C<sub>5</sub>H<sub>4</sub>OS<sub>3</sub> (space group P2<sub>1</sub>/c)
functional: r²SCAN+rVV10
ΔE(VB1–VB2): 0.00 eV

AgZnGaS<sub>3</sub> (space group Cm)
functional: optB88-vdW
enthalpy of formation: -0.7 eV/atom

Zr4N (space group Cmce), (041) surface
functional: r²SCAN+rVV10
electron work function: 3.9 eV

Na2CoU2(C2O4)6·4H2O (space group P-1)
functional: r²SCAN+U
electric field gradient V<sub>zz</sub> at Na: 1.07 ×10²¹ V/m²
(V<sub>xx</sub> − V<sub>yy</sub>)/V<sub>zz</sub> at the Na site: 0.71
Na quadrupolar coupling magnitude: 2.68 MHz
Na NQR frequency ν<sub>NQR</sub> (highest line): 1.45 MHz
electric field gradient V<sub>zz</sub> at Co: -10.6 ×10²¹ V/m²
(V<sub>xx</sub> − V<sub>yy</sub>)/V<sub>zz</sub> at the Co site: 0.95

Ag<sub>2</sub>Ga (space group Cmc2<sub>1</sub>)
functional: r2SCAN
4d-projected local density of states at the Fermi level per eV per silver atom: 0.049
4s-projected local density of states at the Fermi level per eV per gallium atom: 0.083
4p-projected local density of states at the Fermi level per eV per gallium atom: 0.39

BaAs<sub>3</sub> (space group C2/m), (001) plane strained biaxially by +1.6%
functional: HSE06
atomic volume: 28 Å³/atom

Ba4Sb2N (space group I4/mmm)
functional: r²SCAN+rVV10
absolute local spin moment on N including SOC: 0.66 Bohr magnetons
total spin magnetic moment with spin-orbit coupling: 0.72 μB per formula unit

Sr<sub>2</sub>Au<sub>3</sub>InAl<sub>4</sub> (space group P-4m2)
functional: r2SCAN
aluminum 3p occupation number per atom: 2.5
Al 3p-band center vs. E<sub>F</sub> (occupied states): -2.86 eV